Simulation summary

With r2SCAN+rVV10, we obtain for a-Hf$_{0.54}$Si$_{0.36}$Al$_{0.1}$O$_{1.95}$ (remark: a learned potential made the glass) a mass density (ρ) of 6.23 g/cc.

Calculations on Pt3Ni2 (C2/m) with r2SCAN meta-GGA yield a calculated density of 17.11 g/cc, an avg. NN distance r$_{NN}$ of 2.620 Å, a lattice constant a of 8.356 Å, a cell length b of 3.821 Å, a unit-cell parameter c of 5.879 Å and an angle β between the conventional lattice vectors a and c of 133.4 degrees.

Calculations on Cs7LiPt4Br8Cl16 (Cmm2) with r2SCAN meta-GGA yield a calculated density of 4.21 g/cc, an energy above the convex hull of competing phases of 21 meV per atom and an atomisation energy per atom of 3.06 eV per atom.

With r2SCAN meta-GGA, we obtain for Sr$_{8}$Sc$_{4}$Ga$_{4}$O$_{19}$ (Cm) a calculated density of 4.81 g/cc and an atomisation energy per atom of 5.76 eV per atom.

With r2SCAN meta-GGA, we obtain for Sr3SiSe (Imma) a calculated density of 3.313 g/cc, an avg. NN distance r$_{NN}$ of 3.018 Å, a lattice constant a of 7.978 Å, a cell length b of 12.00 Å, a unit-cell parameter c of 7.744 Å and a first-shell ⟨d⟩ at the Sr site of 3.112 Å.

With r2SCAN+rVV10, we obtain for trigonal GST225 a calculated density of 6.27 g/cc, an energy above the convex hull of competing phases of 29 meV per atom, an atomisation energy per atom of 2.99 eV per atom and a D(E$_{F}$) of 0.06 per eV per atom. Experimentally, it has a density of 6.35 g/cm³ (trigonal, single crystal, X-ray density).

Calculations on a-Ta$_{0.52}$Si$_{0.28}$Hf$_{0.2}$O$_{2.26}$ with r2SCAN+rVV10 (remark: a learned potential made the glass) yield a mass density (ρ) of 6.38 g/cc.

With r2SCAN meta-GGA, we obtain for AgScSe2 (R-3m) a calculated density of 5.86 g/cc, an energy above the convex hull of competing phases of 36 meV per atom and an atomisation energy per atom of 4.23 eV per atom. Experimentally, AgScSe2 (orthorhombic, AgErSe2 type, P212121) has a density of 5.33 g/cm³ (X-ray density).

Calculations on a-Te$_{0.59}$Sb$_{0.27}$Ge$_{0.14}$ with r2SCAN+rVV10 (remark: a learned potential made the glass) yield a mass density (ρ) of 5.706 g/cc, a Young's modulus E of 20.724 GPa, a CN_avg of 2.723, a mean nearest-neighbour bond distance of 2.841 Å and a formation energy of 0.016 eV per atom.

Calculations on ScGaSb$_{2}$ (R3m) with r2SCAN+rVV10 yield a calculated density of 5.39 g/cc, an energy above the convex hull of competing phases of 213 meV per atom, an atomisation energy per atom of 3.66 eV per atom and a D(E$_{F}$) of 0.18 per eV per atom.

Calculations on a-Zn$_{0.53}$Ga$_{0.47}$O$_{1.23}$ with r2SCAN+rVV10 (remark: a learned potential made the glass) yield a mass density (ρ) of 5.280 g/cc, a Young's modulus E of 91.316 GPa, a mean coordination of the cations of 4.269, a mean nearest-neighbour bond distance of 1.931 Å and a formation energy of -1.780 eV per atom.

With r2SCAN meta-GGA, we obtain for Pt$_{3}$AgO (P2$_{1}$/c) a calculated density of 16.16 g/cc, an energy above the convex hull of competing phases of 77 meV per atom, an atomisation energy per atom of 4.71 eV per atom and a D(E$_{F}$) of 0.88 per eV per atom.

Calculations on HfZr$_{8}$Os$_{3}$B$_{12}$ (Pmm2) with r2SCAN meta-GGA yield a calculated density of 9.21 g/cc, an energy above the convex hull of competing phases of 51 meV per atom, an atomisation energy per atom of 7.19 eV per atom and a D(E$_{F}$) of 0.19 per eV per atom.

With r2SCAN meta-GGA, we obtain for LaVO3 (Pnma) a calculated density of 6.56 g/cc, an energy above the convex hull of competing phases of -55 meV per atom and an atomisation energy per atom of 6.72 eV per atom.

Calculations on Sc$_{2}$GeSe (P3m1) with r2SCAN meta-GGA yield a calculated density of 4.740 g/cc, an avg. NN distance r$_{NN}$ of 2.729 Å, a lattice constant a of 3.835 Å, a unit-cell parameter c of 13.29 Å and an average nearest-neighbor distance at the 6-coordinate Se site of 2.787 Å.

Calculations on Lu$_{3}$B$_{5}$O$_{12}$ (Pmna) with r2SCAN meta-GGA yield a calculated density of 7.08 g/cc, an energy above the convex hull of competing phases of 0 meV per atom and an atomisation energy per atom of 7.05 eV per atom.

With DFT (PBEsol), we obtain for alpha-beryllium monoxide a calculated density of 3.014 g/cc, an avg. NN distance r$_{NN}$ of 1.646 Å, a lattice constant a of 2.696 Å, a unit-cell parameter c of 4.378 Å and a shortest Be nearest-neighbor distance of 1.646 Å. When it is measured, the density is 3.02 g/cm³ (theoretical density) and a = 2.698, c = 4.377 Å (alpha, 298 K).

With r2SCAN meta-GGA, we obtain for Y$_{5}$Ga$_{3}$ (P6$_{3}$/mcm) a calculated density of 5.12 g/cc.

Calculations on Pd$_{5}$Se$_{8}$ (F$\bar{4}$3m) with r2SCAN meta-GGA yield a calculated density of 6.70 g/cc, an energy above the convex hull of competing phases of 45 meV per atom, an atomisation energy per atom of 3.43 eV per atom and a D(E$_{F}$) of 0.31 per eV per atom.

With r2SCAN meta-GGA, we obtain for Mo3Rh (Pm-3n) (no spin) a calculated density of 10.67 g/cc, an atomisation energy per atom of 5.57 eV per atom and a D(E$_{F}$) of 1.31 per eV per atom.

With r2SCAN+rVV10, we obtain for amorphous Si56La36Al8 oxynitride with 15% N (remark: a learned potential made the glass) a mass density (ρ) of 4.29 g/cc.

With r2SCAN+rVV10, we obtain for IrP$_{2}$O$_{5}$ (C2/c) a calculated density of 6.05 g/cc, an energy above the convex hull of competing phases of 95 meV per atom and an atomisation energy per atom of 5.41 eV per atom.

With r2SCAN meta-GGA, we obtain for ScRhPdAl (F$\bar{4}$3m) (remark: elastically unstable) a calculated density of 7.60 g/cc.

With r2SCAN meta-GGA, we obtain for iridium (C2/m) (no spin) a calculated density of 20.69 g/cc, an atomisation energy per atom of 6.89 eV per atom and a D(E$_{F}$) of 1.03 per eV per atom. In the lab, Ir (Fm-3m) shows a density of 22.5 g/cm³ (given as specific gravity). In the lab, Ir (fcc, Fm-3m) shows a cohesive energy of 160 kcal/mol (heat of sublimation).